Compound; Space group; Method; Result
RbZn2AsSe; I-4m2; PBEsol; "unit cell volume 279.8 Å³; number of formula units Z 2; volume per atom 27.98 Å³"
C3PTa4; Pm-3m; LDA; "unit cell volume 95.60 Å³; number of formula units Z 1"
Bi2GeI2; R-3m; r2SCAN+rVV10; conventional cell volume (hexagonal axes, Z = 3) 512.2 Å³
L12 TiNi3; Pm-3m; r2SCAN; unit cell volume (4 atoms) 45.57 Å³